Calculated properties

## Mn3Sn (Fm-3m), -4.5% uniaxial strain along [001], other dimensions held
rVV10 results
remark: not the ground state; doubtful
orbital moment m_orb of the most strongly magnetic element: 0.019 Bohr magnetons
total energy per atom referenced to zero strain: 17.77 meV atom⁻¹
uniaxial stress σ (positive in tension): -10.22 GPa